Computed values

Formula	Symmetry	Method	Result
CaLaPt10	Pmmm	r2SCAN	3d-projected local density of states at the Fermi level per eV per calcium atom 0.091; 5d-projected local density of states at the Fermi level per eV per lanthanum atom 0.17; 4f-projected local density of states at the Fermi level per eV per lanthanum atom 0.049; 5d-projected local density of states at the Fermi level per eV per platinum atom 0.64
IrInGa	P-62m, no. 189	r2SCAN	5d-projected local density of states at the Fermi level per eV per iridium atom 0.40; 5s-projected local density of states at the Fermi level per eV per indium atom 0.056; 5p-projected local density of states at the Fermi level per eV per indium atom 0.23; 4s-projected local density of states at the Fermi level per eV per gallium atom 0.063; 4p-projected local density of states at the Fermi level per eV per gallium atom 0.26
Y$_{2}$Pt$_{6}$GaB	R-3m, no. 166	r2SCAN	4d-projected local density of states at the Fermi level per eV per yttrium atom 0.27; 5d-projected local density of states at the Fermi level per eV per platinum atom 0.10; 4s-projected local density of states at the Fermi level per eV per gallium atom 0.013; 4p-projected local density of states at the Fermi level per eV per gallium atom 0.13; 2p-projected local density of states at the Fermi level per eV per boron atom 0.070
Sc6Pt2O	P21/c	r2SCAN	3d-projected local density of states at the Fermi level per eV per scandium atom 0.35; 5d-projected local density of states at the Fermi level per eV per platinum atom 0.075; 2p-projected local density of states at the Fermi level per eV per oxygen atom 0.012
LaAg$_{4}$In$_{2}$	I4/mmm, no. 139	r2SCAN	5d-projected local density of states at the Fermi level per eV per lanthanum atom 0.84; 4f-projected local density of states at the Fermi level per eV per lanthanum atom 0.099; 4d-projected local density of states at the Fermi level per eV per silver atom 0.047; 5s-projected local density of states at the Fermi level per eV per indium atom 0.036; 5p-projected local density of states at the Fermi level per eV per indium atom 0.39
Zr$_{4}$MnPd$_{3}$	P4/mmm, no. 123	r2SCAN	4d-projected local density of states at the Fermi level per eV per zirconium atom 1.01; 3d-projected local density of states at the Fermi level per eV per manganese atom 0.57; 4d-projected local density of states at the Fermi level per eV per palladium atom 0.25
Mg$_{2}$PdCu$_{2}$	R-3m, no. 166	r2SCAN	4d-projected local density of states at the Fermi level per eV per palladium atom 0.10; 3d-projected local density of states at the Fermi level per eV per copper atom 0.061
Ti$_{12}$CuIn$_{3}$	P4/mmm, no. 123	r2SCAN	3d-projected local density of states at the Fermi level per eV per titanium atom 0.79; 3d-projected local density of states at the Fermi level per eV per copper atom 0.17; 5s-projected local density of states at the Fermi level per eV per indium atom 0.011; 5p-projected local density of states at the Fermi level per eV per indium atom 0.18
Pd$_{6}$Pt$_{2}$Sn	C2/m, no. 12	r2SCAN	4d-projected local density of states at the Fermi level per eV per palladium atom 0.93; 5d-projected local density of states at the Fermi level per eV per platinum atom 1.22; 5s-projected local density of states at the Fermi level per eV per tin atom 0.10; 5p-projected local density of states at the Fermi level per eV per tin atom 0.19
YCm$_{5}$N$_{6}$	C2/m, no. 12	r2SCAN	4d-projected local density of states at the Fermi level per eV per yttrium atom 0.055; Fermi-level density of states projected onto Cm 6d orbitals (eV⁻¹ per Cm atom) 0.057; Fermi-level density of states projected onto Cm 5f orbitals (eV⁻¹ per Cm atom) 0.036; 2p-projected local density of states at the Fermi level per eV per nitrogen atom 0.074
ScHf$_{2}$Zr$_{7}$	Immm, no. 71	r2SCAN	3d-projected local density of states at the Fermi level per eV per scandium atom 0.68; 5d-projected local density of states at the Fermi level per eV per hafnium atom 0.62; 4d-projected local density of states at the Fermi level per eV per zirconium atom 0.91
Ca$_{2}$MgPt$_{4}$Ga$_{3}$	P-4m2, no. 115	r2SCAN	3d-projected local density of states at the Fermi level per eV per calcium atom 0.31; 5d-projected local density of states at the Fermi level per eV per platinum atom 0.17; 4s-projected local density of states at the Fermi level per eV per gallium atom 0.070; 4p-projected local density of states at the Fermi level per eV per gallium atom 0.44
Pd$_{5}$Cu$_{2}$	C2/c, no. 15	r2SCAN	4d-projected local density of states at the Fermi level per eV per palladium atom 1.19; 3d-projected local density of states at the Fermi level per eV per copper atom 0.35
Sc$_{3}$Rh$_{4}$Ga$_{2}$	P-3m1, no. 164	r2SCAN	3d-projected local density of states at the Fermi level per eV per scandium atom 0.59; 4d-projected local density of states at the Fermi level per eV per rhodium atom 0.20; 4s-projected local density of states at the Fermi level per eV per gallium atom 0.030; 4p-projected local density of states at the Fermi level per eV per gallium atom 0.51
BaMg$_{2}$PtZn	I4mm, no. 107	r2SCAN	5d-projected local density of states at the Fermi level per eV per barium atom 0.85; 5d-projected local density of states at the Fermi level per eV per platinum atom 0.14; 3d-projected local density of states at the Fermi level per eV per zinc atom 0.007
Mg$_{5}$Ni$_{6}$Al	Immm, no. 71	r2SCAN	3d-projected local density of states at the Fermi level per eV per nickel atom 0.36; 3p-projected local density of states at the Fermi level per eV per aluminum atom 0.37